First-principles data

## YSr4Te5 (I4/m)
GGA-PBEsol results
unit cell volume: 678.1 Å³
number of atoms in the cell: 20
volume per atom: 33.90 Å³

## NiC2N2SeS (Cm)
LDA+U results
unit cell volume: 217.6 Å³
number of atoms in the cell: 14
volume per atom: 15.54 Å³

## WYN3 (Ama2)
HSE results
unit cell volume: 294.2 Å³
number of formula units Z: 4

## Bi2CdSr (I4/mmm)
r2SCAN+rVV10 results
unit cell volume (16 atoms): 495.5 Å³

## PtV5 (Cmmm)
r²SCAN results
unit cell volume (Z = 2): 161.4 Å³

## Ag4TeSe3S4 (P1)
GGA-PBEsol results
unit cell volume: 271.6 Å³
number of formula units Z: 1

## B2 TiCo
GGA-PBE results
unit cell volume (2 atoms): 26.45 Å³

## FeLuBC (P4mm)
GGA-PBEsol results
unit cell volume (Z = 2): 89.80 Å³

## CdPuO4 (Cmmm)
r²SCAN results
unit cell volume: 167.5 Å³
number of atoms in the cell: 12

## Ni5Na8O10 (Cm)
PBE+U results
unit cell volume (46 atoms): 611.8 Å³

## RhZn5Ti2 (I4/mmm)
PET-OMAD-S (machine-learned potential) results
unit cell volume (16 atoms): 227.0 Å³

## GaNi2Sb (Pmn21)
SevenNet-0 (machine-learned potential) results
remark: doubtful: it relaxed to a cell whose proportions differ from the given one's by over 8%
unit cell volume: 120.7 Å³
number of formula units Z: 2
volume per atom: 15.09 Å³

## GaAl2SbAs2 (P3m1)
GGA-PBE results
unit cell volume: 155.0 Å³
number of formula units Z: 1

## calcite-type AlBO3
MACE-MPA-0 (machine-learned potential) results
unit cell volume (hexagonal axes, 30 atoms): 247.5 Å³

## GaAg3Mg4 (P4/mmm)
HSE results
unit cell volume (8 atoms): 148.7 Å³

## Mg3ZnS4 (R-3m)
HSE results
unit cell volume (hexagonal axes, 24 atoms): 412.1 Å³

## HgPb3S2Se2 (Pmm2)
PET-OMat-S (machine-learned potential) results
unit cell volume (Z = 1): 227.1 Å³

## LiNa3 (Cmmm)
r²SCAN results
unit cell volume: 268.5 Å³
number of formula units Z: 2

## HgMg3S4 (P-43m)
PBE0 results
unit cell volume: 187.4 Å³
number of formula units Z: 1
volume per atom: 23.42 Å³

## Ba7Ca8SnO16 (Pmc21)
r2SCAN0 results
unit cell volume: 1116 Å³
number of formula units Z: 2

## ZnAuPdSc (F-43m)
MACE-MPA-0 (machine-learned potential) results
unit cell volume (Z = 4): 273.2 Å³

## VAl2O5 (Cmcm)
PET-OMat-S (machine-learned potential) results
unit cell volume (Z = 4): 332.2 Å³
volume per atom: 10.38 Å³

## HgKCl (Cmcm)
r²SCAN results
unit cell volume: 754.1 Å³
number of atoms in the cell: 24

## Ba2MnHgS4 (P4/mmm)
PET-OMat-S (machine-learned potential) results
unit cell volume: 243.8 Å³
number of formula units Z: 1

## La2MgS4 (Fd-3m)
GGA-PBEsol results
unit cell volume (Z = 8): 1532 Å³

## Zn2La4SrBaO10 (I422)
SevenNet-l3i5 (machine-learned potential) results
unit cell volume: 555.4 Å³
number of formula units Z: 2
volume per atom: 15.43 Å³

## MgGa2SiN4 (Pmm2)
GGA-PBEsol results
unit cell volume (Z = 1): 88.73 Å³

## GaLa2I2 (P-3m1)
r2SCAN+rVV10 results
unit cell volume (5 atoms): 185.1 Å³

## Cs4CdFeF8 (Cmmm)
GGA-PBEsol results
unit cell volume (Z = 2): 556.9 Å³

## MnCu4Se4 (I-42m)
r²SCAN results
unit cell volume (Z = 2): 349.0 Å³
volume per atom: 19.39 Å³

## Ni2RuPtSi4 (Pm)
DFT-LDA results
unit cell volume: 102.5 Å³
number of formula units Z: 1

## Pd2LaSb (Fm-3m)
mBEEF results
unit cell volume (Z = 4): 334.3 Å³